Simulation summary

Within DFT (r2SCAN), tetragonal SrLaZn₂ in P4/mmm, tetragonal is found to have a width of the hyperbolic frequency range of 0.00 eV and an avg. Im ε_inter for λ from 800 to 2500 nm of 36. Within DFT (r2SCAN), rhombohedral ordered Ga₀.₄Al₀.₆N in R3m, rhombohedral is found to have an electron effective mass of 0.25 mₑ. Within DFT (r2SCAN), tetragonal MgFeRh₄Al₂ in P4/mmm, tetragonal is found to have an unscreened plasma frequency of 4.27 eV, a square root of the mean-square Fermi velocity of 7.74 ×10⁵ m/s, a product of resistivity and mean free path of 22.7 ×10⁻¹⁶ Ω m², a lowest free-carrier plasma energy of 3.83 eV, an ωp,max of 4.47 eV and a product of resistivity and electron mean free path along the most favourable axis of 20.7 ×10⁻¹⁶ Ω m². monoclinic Ba₃Au₄Si₄ in C2/m, monoclinic was studied in DFT (r2SCAN), where its imaginary dielectric function ε2 (interband only) at 3 eV equals 8.1 and its imaginary dielectric function ε2 (interband only) at 5 eV equals 7.0. Within r²SCAN+rVV10, orthorhombic BiPS₄ in Ibca, orthorhombic is found to have a number of electrons in occupied 6s states per Bi atom of 2.0, a Bi 6s-band center vs. VBM (occupied states) of -9.84 eV, a number of electrons in occupied 6p states per Bi atom of 2.1, a number of electrons in occupied 3p states per P atom of 2.8, a number of electrons in occupied 3p states per S atom of 4.5 and a S 3p-band center vs. VBM (occupied states) of -2.28 eV. monoclinic Th₆AsSe₂S₃ in C2/m, monoclinic was studied in DFT (r2SCAN), where its width of the hyperbolic frequency range equals 0.00 eV and its avg. Im ε_inter for λ from 800 to 2500 nm equals 34. orthorhombic Cs₅Nb₂S₄Br₉ in Immm, orthorhombic was studied in r²SCAN+rVV10, where its energy above the ground-state hull equals 0.0 meV/atom, its atomization energy per atom equals 3.70 eV atom⁻¹ and its volumetric mass density equals 4.19 g/cm³. Within r²SCAN with HSE06 band edges, the point defect N_O in tetragonal Ba₃ZnON₂ in P4/mmm, tetragonal is found to have an E(0/−) - E_VBM of 0.00 eV and an E_CBM - E(0/−) of 1.29 eV. monoclinic Ag₆ZnAl₅ in C2/m, monoclinic was studied in DFT (r2SCAN), where its Fermi-level density of states equals 0.32 per eV per atom. tetragonal CaAgSn₂ in P4/mmm, tetragonal was studied in DFT (r2SCAN), where its product of resistivity and electron mean free path along the least favourable axis equals 13.6 ×10⁻¹⁶ Ω m². Within DFT (r2SCAN), the 193Ir Mössbauer spectrum of cubic PaIrSn in F4̄3m, cubic is found to have an Ir isomer shift δ (vs. Ir metal) of 1.19 mm/s and an Ir quadrupole splitting of 0.00 mm/s. Na2Cu2Si4O11 in P-1 (at 600 K) was studied in DFT (r2SCAN), where its median velocity of phonons carrying heat along the worst-conducting direction equals 1.5 km s⁻¹ and its median lifetime of the phonons responsible for heat conduction along the hardest heat-flow direction equals 0.84 ps.